r²SCAN+rVV10 run on RbKSiTe3 (P-1, triclinic) finished: E_f = -0.8 eV atom⁻¹
r2SCAN run on SnTa3(PO4)6 (R3) finished: energy above the convex hull = 3 meV atom⁻¹, atomisation energy per atom = 5.97 eV atom⁻¹, mass per unit volume = 4.22 g/cm3, formation energy with SOC = -2.568 eV atom⁻¹
HSE06 run on Mg4Te3S (Pmm2) finished: magnetization M = 0.0 μB per atom
r²SCAN shifted to the HSE06 gap run on Zn2InAsO6 (C2/c, monoclinic) finished: refractive index n (λ → ∞) = 1.94, high-frequency relative permittivity = 3.77, n(589 nm) = 1.99, birefringence in the long-wavelength limit = 0.051, birefringence value (Δn) at λ = 589 nm = 0.047, Abbe number Vd = 26
r2SCAN run on (0001)-oriented Ag3Sn surface (P6_3/mmc, hexagonal), thickness t = 7.1 Å finished: calculated VBM–CBM gap = 0.0 eV; vs measured: bulk Ag3Sn (Pmmn): band gap = 0 eV (a metal, no gap)
r²SCAN+rVV10 run on bcc Na(100)/skutterudite IrAs3(100) finished: shortest interatomic distance across the interface = 2.81 Å, interface dipole (ID) = -2.68 eV
r2SCAN run on tetragonal LaOCl (P4/nmm) finished: energy above the convex hull = 0.0 meV atom⁻¹, atomisation energy per atom = 6.20 eV atom⁻¹, mass per unit volume = 5.36 g/cm3; vs measured: density = 5.41 g/cm³ (PbFCl type, X-ray density from lattice constants, X-ray diffraction)
r2SCAN run on Th2PuS3 (C2/m, monoclinic) finished: Th 6d partial density of states at the Fermi level per eV per Th atom = 0.55, Th 5f partial density of states at the Fermi level per eV per Th atom = 0.37, Pu 6d partial density of states at the Fermi level per eV per Pu atom = 0.37, Pu 5f partial density of states at the Fermi level per eV per Pu atom = 1.45, S 3p partial density of states at the Fermi level per eV per S atom = 0.053
r²SCAN + spin-orbit coupling run on AgCuZnSnTe4 (I-4, tetragonal) (remark: The undoped crystal's own electrons and holes change the coefficient by 10 μV/K or more up to 10²⁰ per cm³ at 300 K, up to 10²⁰ at 600 K and up to 10²⁰ at 900 K, and the second set's often at heavier doping and lower temperature too. Those values, of which some even have their sign reversed, hang on the overlap, and on giving electrons and holes the same relaxation time. r2SCAN can close a real gap. HSE06 gives these bands a gap of 0.24 eV) finished: thermoelectric power of the undoped crystal at room temperature = -17 μV K⁻¹, thermoelectric power of the undoped crystal at 600 K = -25 μV K⁻¹, thermoelectric power of the undoped crystal at 900 K = -21 μV K⁻¹
r2SCAN run on BaNi5Sb2 (Immm, orthorhombic) finished: 400–700 nm absorption cross section per volume of a sphere in water in the small-particle limit = 26 μm²/μm³, 700–1350 nm absorption cross section per volume of a sphere in water in the small-particle limit = 6.3 μm²/μm³
r²SCAN + spin-orbit coupling run on InAlF4 (I4/mcm) finished: valence-band spin-splitting energy = 0.00 meV, linear spin-splitting coefficient for holes = 0.00 eV Å, spin splitting of the conduction band = 0.00 meV, conduction band spin splitting parameter αc = 0.00 eV Å
r2SCAN run on HfTaFe2 (P4/mmm, tetragonal) finished: calculated VBM–CBM gap = 0.0 eV
r²SCAN+rVV10 run on TlPuSn2Cl8 (P-1, triclinic) finished: energy above the convex hull = 71 meV atom⁻¹, atomisation energy per atom = 3.55 eV atom⁻¹, mass per unit volume = 4.41 g/cm3, formation energy with SOC = -1.563 eV atom⁻¹
HSE06 run on La7Zr (Fm-3m, cubic), calcium at the lanthanum position (next to 12 La), 1 in every 28 substituted finished: N(E) within ~0.4 eV of EF = 1.269 states/eV per atom
HSE06 run on xilingolite (Pb3Bi2S6) finished: calculated VBM–CBM gap = 1.0 eV
r2SCAN run on WMoS4, scandium at the molybdenum position in a sheet, 1 in every 6 substituted finished: work function φ = 5.9 eV